Computed values

Crystal; Space group; Functional; Cv(50 K) [J/(mol K)]; Cv(100 K) [J/(mol K)]; Cv(200 K) [J/(mol K)]; Cv(298 K) [J/(mol K)]; Cv(600 K) [J/(mol K)]; Cv(1000 K) [J/(mol K)]
Rb2AgF5; P4/mmm, tetragonal; r²SCAN; 74.4; 124.8; 166.4; 181.6; 194.4; 197.6